Computed values

1. CuH4P2O4 (space group P2_1/c): r2SCAN+rVV10 total magnetic moment per atom 0.1 μB per atom
2. LiGaMn2O6 (space group R3), spins ferromagnetic: WC total magnetic moment per atom 0.6 μB per atom
3. MnCu3In4 (space group I4/mmm): PBEsol total magnetic moment per atom 0.3 μB per atom
4. Sr2BiMnSe5 (space group Cmc21): r2SCAN+rVV10 total magnetic moment per atom 0.4 μB per atom
5. Cu2Pd13 (space group P-1): r2SCAN total magnetic moment per atom 0.3 μB per atom
6. PuBiRb2Te4 (space group P2/m): r2SCAN+rVV10 total magnetic moment per atom 0.0 μB per atom
7. Cr4V2Ge3C3 (space group C2/c): r2SCAN total magnetic moment per atom 0.0 μB per atom
8. PdTlI2Br6 (space group P1): r2SCAN+rVV10 total magnetic moment per atom 0.0 μB per atom
9. spinel V2MgO4 (space group Fd-3m), +3% (001) biaxial strain, out-of-plane dimension fixed: r2SCAN+D3(BJ)-ATM (remark: not the ground state) total magnetic moment per atom 0.6 μB per atom
10. Ca5Ag2Bi (space group I4/mcm): r2SCAN total magnetic moment per atom 0.1 μB per atom
11. VPu2Rb2Se6 (space group C2/m): r2SCAN+rVV10 total magnetic moment per atom 1.0 μB per atom
12. Ni4PdCo3 (space group Cm): HISS total magnetic moment per atom 1.2 μB per atom
13. Sr2MnTeO6 (space group Fm-3m): SCAN (remark: not the ground state) total magnetic moment per atom 0.2 μB per atom
14. Sn3O2 (space group C2): r2SCAN+rVV10 total magnetic moment per atom 0.0 μB per atom
15. SrRu3O12 (space group R3c): r2SCAN total magnetic moment per atom 0.1 μB per atom
16. Li8Cr (space group I4/mmm): AM05 total magnetic moment per atom 0.6 μB per atom
17. AlNi2Sc8 (space group C2/m): r2SCAN total magnetic moment per atom 0.0 μB per atom
18. Mn3As2O8 (space group P2_1/c): r2SCAN+U total magnetic moment per atom 0.0 μB per atom
19. WTaMg2O6 (space group R3): r2SCAN+U total magnetic moment per atom 0.0 μB per atom
20. ZrCoP (space group P-62m): r2SCAN total magnetic moment per atom 0.0 μB per atom
21. Al3ScO6 (space group Pna2_1): HSE06 total magnetic moment per atom 0.0 μB per atom
22. RuAgSbO6 (space group C2/c): r2SCAN total magnetic moment per atom 0.2 μB per atom
23. NpRhCsS3 (space group P2_1/m): r2SCAN+rVV10 total magnetic moment per atom 0.0 μB per atom
24. InPtU (space group P-62m): PBEsol total magnetic moment per atom 0.7 μB per atom [measured: saturation moment per atom = 0.0833 μB (Fe2P type, polycrystal, 4.2 K, spontaneous moment)]
25. ZnBaSiO4 (space group P6_3): HSE06 total magnetic moment per atom 0.0 μB per atom
26. ZnPtIrV (space group P4mm): r2SCAN total magnetic moment per atom 0.0 μB per atom
27. Cs3KMg2F9 (space group P-3m1): r2SCAN total magnetic moment per atom 0.1 μB per atom
28. SrAgF4 (space group C2/m): r2SCAN total magnetic moment per atom 0.0 μB per atom
29. VHg2RbBr8 (space group P-1): r2SCAN+rVV10 total magnetic moment per atom 0.0 μB per atom
30. CrV2(PO4)3 (space group C2/c): r2SCAN+U total magnetic moment per atom 0.0 μB per atom
31. CoGaSn (space group C2/m): r2SCAN total magnetic moment per atom 0.0 μB per atom
32. Fe2Y2Si2C (space group C2/m): r2SCAN total magnetic moment per atom 0.0 μB per atom